{"formula": "La3Ge2Si2", "sg": "C2/m", "xc": "r2SCAN meta-GGA", "unit cell volume [Å³]": 350.7, "number of atoms in the cell": 14}
{"formula": "Ge3S5Se", "sg": "Cm, monoclinic", "xc": "rVV10", "unit cell volume (Z = 2) [Å³]": 377.9, "volume per atom [Å³]": 21.00}
{"formula": "Cs3CoI5", "sg": "I4/mcm, tetragonal", "xc": "DFT (PBE)", "unit cell volume [Å³]": 1803, "number of formula units Z": 4, "volume per atom [Å³]": 50.08}
{"formula": "CaTiPt2Al", "sg": "I-4m2, tetragonal", "xc": "MACE-MPA-0 (machine-learned potential)", "unit cell volume (10 atoms) [Å³]": 193.9, "volume per atom [Å³]": 19.39}
{"formula": "InSn2Cl5", "sg": "P21/c, monoclinic", "xc": "r2SCAN meta-GGA", "unit cell volume [Å³]": 934.7, "number of formula units Z": 4}
{"formula": "GaAs", "xc": "r2SCAN+rVV10", "unit cell volume (Z = 4) [Å³]": 180.0, "volume per atom [Å³]": 22.50}
{"formula": "FePdSnGeS4", "sg": "P1, triclinic", "xc": "r2SCAN+rVV10", "unit cell volume [Å³]": 325.3, "number of atoms in the cell": 16}
{"formula": "KRh3O6", "sg": "P63/m, hexagonal", "xc": "r2SCAN meta-GGA", "unit cell volume [Å³]": 308.8, "number of atoms in the cell": 20, "volume per atom [Å³]": 15.44}
{"formula": "HfNbC2", "sg": "P-6m2", "xc": "HISS", "unit cell volume [Å³]": 54.66, "number of atoms in the cell": 4, "volume per atom [Å³]": 13.67}
{"formula": "IrP2", "sg": "P21/c, monoclinic", "xc": "r2SCAN+U+rVV10", "unit cell volume [Å³]": 182.0, "number of formula units Z": 4}
{"formula": "Mg2VO3", "sg": "P-3m1, trigonal", "xc": "r2SCAN meta-GGA", "unit cell volume [Å³]": 56.70, "number of formula units Z": 1}
{"formula": "Mg2Bi", "sg": "P6/mmm", "xc": "SevenNet-0 (machine-learned potential)", "remark": "doubtful: it relaxed to a cell whose proportions differ from the given one's by over 8%", "unit cell volume [Å³]": 79.20, "number of formula units Z": 1, "volume per atom [Å³]": 26.40}
{"formula": "ordered Mg0.25Cd0.5Zn0.25S", "sg": "R3m, rhombohedral", "xc": "r2SCAN meta-GGA", "unit cell volume (hexagonal axes) [Å³]": 557.4, "number of atoms in the cell": 24}
{"formula": "Sr6GaBiO2", "sg": "P4/mmm", "xc": "r2SCAN+rVV10", "unit cell volume (10 atoms) [Å³]": 266.2, "volume per atom [Å³]": 26.62}
{"formula": "K5ScO2F4", "sg": "P-3m1, trigonal", "xc": "r2SCAN meta-GGA", "unit cell volume (Z = 1) [Å³]": 194.4}
{"formula": "LaLuS3", "sg": "C2/m, monoclinic", "xc": "r2SCAN meta-GGA", "unit cell volume [Å³]": 494.7, "number of formula units Z": 4}